Simulation summary

Q: What does r²SCAN give for rhombohedral Li3Ta3Se4S2 (R3m, no. 160) (metal: Li, role: anode)?
A: The average discharge voltage to a 0.05 V cutoff vs. Li metal is 1.25 V, the Li storage capacity down to 0.05 V is 256 mAh/g and the volume expansion on discharge to 0.05 V vs. Li metal is 75 %.

Q: What does r²SCAN give for delafossite YCuO2 (R-3m, no. 166)?
A: The average discharge voltage to a 0.05 V cutoff vs. Li metal is 1.51 V, the Li storage capacity down to 0.05 V is 223 mAh/g and the volume expansion on discharge to 0.05 V vs. Li metal is 9 %.